DFT results

formula & symmetry & theory & result \\
\hline
intermetallic CuPd$_2$In$_2$ & No. 164 & DFT-PBEsol & cell volume V (5 atoms) 88.92 Å³; volume per atom 17.78 Å³ \\
phenacite-type Ge$_3$N$_4$ & - & DFT-PBE & cell volume V (Z = 2) 177.7 Å³ \\
zirconium tungsten titanium carbide ZrW$_2$TiC$_4$ & No. 12 & PET-OMAD-S (machine-learned potential) & cell volume V 171.0 Å³; number of formula units Z 2; volume per atom 10.69 Å³ \\
NiTi2 & Fm-3m & TPSS & cell volume V 194.1 Å³; number of atoms in the cell 12 \\
α-PbO2-type GeO$_2$ & - & DFT-PBEsol & cell volume V (Z = 4) 110.8 Å³; volume per atom 9.231 Å³ \\
TaNb5Ru6 & Immm & DFT (r2SCAN) & cell volume V (24 atoms) 378.5 Å³; volume per atom 15.77 Å³ \\
silver mercury gallium selenide AgHg$_2$GaSe$_4$ & No. 121 & hybrid DFT (HSE06) & cell volume V (Z = 2) 436.2 Å³; volume per atom 27.26 Å³ \\
strontium tin oxide Sr$_2$SnO$_4$ & No. 138 & DFT (r2SCAN) & cell volume V 416.6 Å³; number of atoms in the cell 28 \\
I$_2$La$_3$PSi & No. 11 & r2SCAN+rVV10 & cell volume V (Z = 2) 483.3 Å³ \\
Cs$_2$MgPbS$_2$Se$_2$ & No. 5 & optB86b-vdW & cell volume V 503.6 Å³; number of atoms in the cell 16 \\
thallium dysprosium scandium sulfide Tl$_3$DySc$_2$S$_6$ & No. 12 & DFT (r2SCAN) & cell volume V 581.5 Å³; number of atoms in the cell 24 \\
W3Ge5As & C2 & PET-MAD-S 1.6 (machine-learned potential) & cell volume V (Z = 2) 269.5 Å³; volume per atom 14.97 Å³ \\